{"compound": "ilmenite-type calcium stannate (0001)/orthorhombic AlInN2(010) [wurtzite (10-10)] interface", "method": "r2SCAN+rVV10 with HSE06 band edges", "band offset VBM(CaSnO3) − VBM(AlInN2) [eV]": -2.45, "band offset CBM(CaSnO3) − CBM(AlInN2) [eV]": -0.162}
{"compound": "Pnma Sb2S3(100) on P4/nmm WO3(001)", "method": "r2SCAN+rVV10 with HSE06 band edges", "band offset VBM(Sb2S3) − VBM(WO3) [eV]": 1.61, "band offset CBM(Sb2S3) − CBM(WO3) [eV]": 1.73}
{"compound": "trigonal magnesium antimonide (0001)/cubic strontium titanate (100) interface", "method": "r2SCAN+rVV10 with HSE06 band edges", "band offset VBM(Mg3Sb2) − VBM(SrTiO3) [eV]": 3.36, "band offset CBM(Mg3Sb2) − CBM(SrTiO3) [eV]": 0.538}
{"compound": "monoclinic lanthanum disilicate (001)/tetragonal cadmium germanium arsenide (110) interface", "method": "r2SCAN+rVV10 with HSE06 band edges", "band offset VBM(La2Si2O7) − VBM(CdGeAs2) [eV]": -2.72, "band offset CBM(La2Si2O7) − CBM(CdGeAs2) [eV]": 3.77}
{"compound": "tetragonal MgAs4(100)/cubic barium fluoride (110) interface", "method": "r2SCAN+rVV10 with HSE06 band edges", "band offset VBM(MgAs4) − VBM(BaF2) [eV]": 5.12, "band offset CBM(MgAs4) − CBM(BaF2) [eV]": -2.32}
{"compound": "F-43m SiGe(110) on P-4m2 AlInP2(100) [zincblende (110)], fit 3", "method": "r2SCAN+rVV10", "remark": "this method missed its lab check", "band offset VBM(SiGe) − VBM(AlInP2) [eV]": 0.90, "band offset CBM(SiGe) − CBM(AlInP2) [eV]": -0.22}
{"compound": "cubic Mg3NF3(100)/cubic lithium bromide (100) interface", "method": "r2SCAN+rVV10 with HSE06 band edges", "band offset VBM(Mg3NF3) − VBM(LiBr) [eV]": -0.0185, "band offset CBM(Mg3NF3) − CBM(LiBr) [eV]": -0.669}
{"compound": "chalcopyrite silver indium telluride (110)/monoclinic boron carbide (010) interface", "method": "r2SCAN+rVV10 with HSE06 band edges", "band offset VBM(AgInTe2) − VBM(B4C) [eV]": 1.22, "band offset CBM(AgInTe2) − CBM(B4C) [eV]": -1.76}
{"compound": "tetragonal zinc tin arsenide (100)/cubic indium phosphide (100) interface, lattice match 2", "method": "r2SCAN+rVV10 with HSE06 band edges", "remark": "not checked against measurements", "band offset VBM(ZnSnAs2) − VBM(InP) [eV]": 0.54, "band offset CBM(ZnSnAs2) − CBM(InP) [eV]": -0.20}
{"compound": "Pbcn CaNb2O6(100) on P63/mmc MoSe2(0001)", "method": "r2SCAN+rVV10 with HSE06 band edges", "band offset VBM(CaNb2O6) − VBM(MoSe2) [eV]": 0.328, "band offset CBM(CaNb2O6) − CBM(MoSe2) [eV]": 4.21}
{"compound": "rhombohedral zinc hexafluorostannate (01-12)/cubic K2Pt(110) interface", "method": "r2SCAN+rVV10 with HSE06 band edges", "band offset VBM(ZnSnF6) − VBM(K2Pt) [eV]": -6.18, "band offset CBM(ZnSnF6) − CBM(K2Pt) [eV]": -1.68}
{"compound": "high-temperature barium germanate (001)/tetragonal bismuth oxytelluride (112) interface", "method": "r2SCAN+rVV10 with HSE06 band edges", "band offset VBM(BaGeO3) − VBM(Bi2O2Te) [eV]": -3.46, "band offset CBM(BaGeO3) − CBM(Bi2O2Te) [eV]": 1.84}
{"compound": "orthorhombic calcium orthostannate (101)/cubic gallium phosphide (110) interface", "method": "r2SCAN+rVV10 with HSE06 band edges", "band offset VBM(Ca2SnO4) − VBM(GaP) [eV]": -2.20, "band offset CBM(Ca2SnO4) − CBM(GaP) [eV]": 0.06}
{"compound": "t-HfO2(001)/orthorhombic silver copper sulfide (010) interface", "method": "r2SCAN+rVV10 with HSE06 band edges", "band offset VBM(HfO2) − VBM(AgCuS) [eV]": -3.10, "band offset CBM(HfO2) − CBM(AgCuS) [eV]": 2.07}